DFT (r2SCAN) gives a neutral bromine antisite on the lead site in BaPbHgO2Br2 (space group Cm, monoclinic) (28-atom supercell, referenced to the pure elements) a defect formation energy of 4.24 eV.
PET-OMat-S (machine-learned potential) predicts that a neutral zirconium vacancy defect (site 3 of 3) in Zr2S3 (space group C2/m, monoclinic) (S-rich environment, 30 atoms per supercell) has a defect formation energy of -1.27 eV.
DFT (r2SCAN) predicts that a neutral niobium vacancy defect (site 1 of 2) in Ta2Nb4C3N3 (space group P-3m1, trigonal) (48-atom supercell, referenced to the pure elements) (remark: doubtful) has a defect formation energy of 2.64 eV.
DFT-LDA gives a neutral Cu vacancy (next to 9 Cu, 2 La and 1 Ni) in LaNiCu11 (space group P-1) (26-atom cell, from the pure elements) (remark: doubtful: it includes the strain energy of another functional's geometry) a defect formation energy of 1.30 eV.